DFT results

crystal	space group	functional	result
CaPt3Si	I4mm	mBEEF	volume of the conventional unit cell (10 atoms) 174.2 Å³; volume per atom 17.42 Å³
MgLaAu2Zn2	P-3m1	rev-vdW-DF2	volume of the conventional unit cell (6 atoms) 122.5 Å³
SrLaV2O6	P1	r2SCAN+U	volume of the conventional unit cell 117.4 Å³; number of formula units Z 1; volume per atom 11.74 Å³
Na2PtS2	Immm	HSE06	volume of the conventional unit cell (Z = 2) 200.4 Å³
orthorhombic Ca3Mn2O7	Cmc2_1	r2SCAN+U+rVV10	volume of the conventional unit cell 526.6 Å³; number of atoms in the cell 48
Rb2KTaO8	I-42m	MACE-MPA-0 (machine-learned potential)	volume of the conventional unit cell (24 atoms) 419.5 Å³; volume per atom 17.48 Å³
Sr2CaCu	P4mm	SevenNet-0 (machine-learned potential)	volume of the conventional unit cell (4 atoms) 145.3 Å³
Ba2TiO4	I4/mmm	WC	volume of the conventional unit cell (14 atoms) 211.4 Å³; volume per atom 15.10 Å³
Ti3Tc2Tl	P4/mmm	r2SCAN	volume of the conventional unit cell 98.40 Å³; number of atoms in the cell 6
SnHg3S4	P-43m	PET-OMat-S (machine-learned potential)	volume of the conventional unit cell 230.2 Å³; number of atoms in the cell 8; volume per atom 28.78 Å³
Cs2K4CdP2Te	R-3m	r2SCAN	volume of the conventional unit cell (hexagonal axes, Z = 3) 1305 Å³
Mn2O(PO4)	Pnma	r2SCAN+U	volume of the conventional unit cell (32 atoms) 384.3 Å³